Simulation summary

Crystal	Symmetry	System	Theory	Remark	Result
C19H13ClN2O2	P-1	-	r2SCAN+rVV10	-	calculated lowest direct bandgap 1.39 eV
orthorhombic AlHSe	#58	-	hybrid DFT (HSE06)	-	calculated lowest direct bandgap 4.12 eV; calculated Eg (with SOC) 4.04 eV
rhombohedral Sr6CaZr(BO3)6	#148	-	GW (G₀W₀@r2SCAN)	-	calculated lowest direct bandgap 7.43 eV; Z_VBM 0.79; Z(CBM) 0.82; calculated Eg (with SOC) 7.39 eV; calculated minimum direct band gap with spin-orbit coupling 7.41 eV
Bi3W2SbO12	P1	-	hybrid DFT (HSE06)	-	calculated lowest direct bandgap 2.96 eV
monoclinic Li3Pr2(BO3)3	#14	-	hybrid DFT (HSE06)	4f levels left out	calculated lowest direct bandgap 6.43 eV
trigonal LiPdRhF6	#163	-	DFT (r2SCAN)	-	calculated lowest direct bandgap 1.63 eV
FeZrF7	Fddd	-	r2SCAN+U+rVV10	-	calculated lowest direct bandgap 3.88 eV
Fr2SeCl4	I4/mmm	-	hybrid DFT (HSE06)	-	calculated lowest direct bandgap 3.50 eV; calculated Eg (with SOC) 3.47 eV; calculated minimum direct band gap with spin-orbit coupling 3.49 eV
rhombohedral Pb2SbBr	#166	-	hybrid DFT (HSE06)	-	calculated lowest direct bandgap 0.09 eV; calculated Eg (with SOC) 0.00 eV
C18H18BNO	P-1	-	hybrid DFT (HSE06)	-	calculated lowest direct bandgap 3.58 eV; calculated Eg (with SOC) 3.58 eV
monoclinic K3Co2O4	#15	-	hybrid DFT (HSE06)	-	calculated lowest direct bandgap 2.70 eV
K2UO2(C2O4)(SO4)·3H2O	P-1	-	hybrid DFT (HSE06)	-	calculated lowest direct bandgap 3.75 eV; calculated Eg (with SOC) 3.53 eV; calculated minimum direct band gap with spin-orbit coupling 3.55 eV
tetragonal RhGeO4	#109	-	hybrid DFT (HSE06)	-	calculated lowest direct bandgap 0.86 eV
monoclinic KZrS2F	#11	-	hybrid DFT (HSE06)	-	calculated lowest direct bandgap 2.59 eV; calculated Eg (with SOC) 2.57 eV
monoclinic C6H6N4O4	#9	-	hybrid DFT (HSE06)	-	calculated lowest direct bandgap 2.33 eV; calculated Eg (with SOC) 2.24 eV
CsBaInCl6	P-31c	-	r2SCAN+rVV10	-	calculated lowest direct bandgap 4.45 eV
tetragonal Li2CaSiO4	#121	-	hybrid DFT (HSE06)	-	calculated lowest direct bandgap 7.73 eV
trigonal NaDy(SO4)2·H2O	#152	-	DFT (r2SCAN)	4f levels left out	calculated lowest direct bandgap 6.69 eV
orthorhombic PdSe2	-	geometry: r2SCAN	QSGW with the vertex	-	calculated lowest direct bandgap 1.48 eV
Rb4MgH6	P4/mnc	-	hybrid DFT (HSE06)	-	calculated lowest direct bandgap 3.18 eV; calculated Eg (with SOC) 3.11 eV
cubic Bi2CdSe4	#227	-	hybrid DFT (HSE06)	-	calculated lowest direct bandgap 1.81 eV
LaAgO2	R-3m	-	hybrid DFT (HSE06)	-	calculated lowest direct bandgap 4.29 eV; calculated Eg (with SOC) 4.17 eV; mass density 5.96 g cm⁻³; decomposition energy (negative if stable) -23 meV per atom
Mn2I5Br	Pm	-	hybrid DFT (HSE06)	-	calculated lowest direct bandgap 0.40 eV
orthorhombic Sr2ZnAs2	#36	-	hybrid DFT (HSE06)	-	calculated lowest direct bandgap 1.18 eV; calculated Eg (with SOC) 1.14 eV
Na2PbF6	P-31m	-	hybrid DFT (HSE06)	-	calculated lowest direct bandgap 5.68 eV; calculated Eg (with SOC) 5.66 eV; calculated minimum direct band gap with spin-orbit coupling 5.71 eV
tetragonal Cs3PtH5	#127	-	hybrid DFT (HSE06)	-	calculated lowest direct bandgap 3.65 eV; calculated Eg (with SOC) 3.03 eV; calculated minimum direct band gap with spin-orbit coupling 3.61 eV
trigonal CsPdGaF6	#149	-	hybrid DFT (HSE06)	-	calculated lowest direct bandgap 4.27 eV
monoclinic Cs2MgHg2Te4	#15	-	hybrid DFT (HSE06)	-	calculated lowest direct bandgap 2.24 eV; calculated Eg (with SOC) 1.89 eV
orthorhombic K2PdF5	#63	-	hybrid DFT (HSE06)	-	calculated lowest direct bandgap 3.00 eV; calculated Eg (with SOC) 2.95 eV
tetragonal MgHg4Te5	#119	-	hybrid DFT (HSE06)	-	calculated lowest direct bandgap 0.49 eV; calculated Eg (with SOC) 0.20 eV; calculated minimum direct band gap with spin-orbit coupling 0.20 eV
triclinic FrHPO3F	#2	-	hybrid DFT (HSE06)	-	calculated lowest direct bandgap 6.72 eV; calculated Eg (with SOC) 6.69 eV; calculated minimum direct band gap with spin-orbit coupling 6.69 eV
tetragonal Rb2MgAt4	#139	-	hybrid DFT (HSE06)	-	calculated lowest direct bandgap 2.92 eV; calculated Eg (with SOC) 1.90 eV; calculated minimum direct band gap with spin-orbit coupling 2.05 eV